Formula, Symmetry, Functional, Unit cell volume [Å³], Number of atoms in the cell
PbTiO3, Amm2, PBEsol, 123.6, 10